Calculated properties

Cs5AuO2Te in P4/mmm by LAK => cell volume V 362.9 Å³, number of atoms in the cell 9
Mo3Ti in P4/nmm, No. 129 by r2SCAN => volume of the conventional unit cell (Z = 2) 125.3 Å³
ST12 germanium by GFN1-xTB (tight binding) => cell volume 268.3 Å³, number of atoms in the cell 12
ScRh2Pt in P4/mmm by r2SCAN+rVV10 => unit-cell volume (Z = 1) 59.69 Å³
MnO6Sr2Ti in P4/mmm, No. 123 by r2SCAN => cell volume V (Z = 1) 113.9 Å³, volume per atom 11.39 Å³
Cd2Na3O6Zr in C2/m, No. 12 by r2SCAN => unit cell volume 306.2 Å³, number of formula units Z 2, volume per atom 12.76 Å³
HfTa5Ti2 in I4/mmm, No. 139 by HSE06 => conventional cell volume 292.2 Å³, number of atoms in the cell 16
MoN3Ti2 in Immm, No. 71 by MACE-MPA-0 (machine-learned potential) => unit cell volume 116.3 Å³, number of formula units Z 2
B3P2As in I-4m2 by r2SCAN+D3(BJ) => unit cell volume (12 atoms) 146.1 Å³
Cd5HgS6 in P3m1, No. 156 by PBE => unit cell volume (Z = 1) 320.1 Å³, volume per atom 26.67 Å³
Cd2S3Zn in C2, No. 5 by PBEsol => volume of the unit cell 544.7 Å³, number of atoms in the cell 24
BaLuTe2 in R-3m by r2SCAN+rVV10 => unit cell volume (hexagonal axes, 12 atoms) 402.0 Å³
STeZn2 in I-42d, No. 122 by r2SCAN => unit cell volume 379.2 Å³, number of formula units Z 4, volume per atom 23.70 Å³
delta-tungsten mononitride by PET-OMAD-S (machine-learned potential) => cell volume V (Z = 1) 20.21 Å³, volume per atom 10.11 Å³
BiS6Sc3 in R3, No. 146 by r2SCAN => cell volume (hexagonal axes, 30 atoms) 675.9 Å³
LaN3Np in Imma, No. 74 by r2SCAN => unit-cell volume (20 atoms) 296.8 Å³